| formula | space group | method | result |
|---|---|---|---|
| MgPtCuGa | F-43m | r²SCAN | elastic constant C$_{11}$ 145 GPa; elastic constant C$_{12}$ 129 GPa; elastic constant C$_{44}$ 72.6 GPa |
| TaSeO$_{5}$ | P1 | r²SCAN | elastic constant C$_{11}$ 62.1 GPa; elastic constant C$_{12}$ 22.6 GPa; elastic constant C$_{13}$ 10.9 GPa; elastic constant C$_{22}$ 92.6 GPa; elastic constant C$_{23}$ 37.4 GPa; elastic constant C$_{33}$ 102 GPa |
| Y10Si3Se7 | C2/m | r²SCAN | elastic constant C$_{46}$ 21.8 GPa |
| BiSe$_{2}$ | C2/m | r²SCAN+rVV10 | elastic constant C$_{46}$ -5.0 GPa |